[r2SCAN+rVV10 with HSE06 band edges] Fe₂O₃(01-12) with an AlGaN₂(100) [wurtzite (11-20)] overlayer: valence band lineup (AlGaN₂ measured from Fe₂O₃) = 0.154 eV, conduction band lineup (AlGaN₂ measured from Fe₂O₃) = 1.10 eV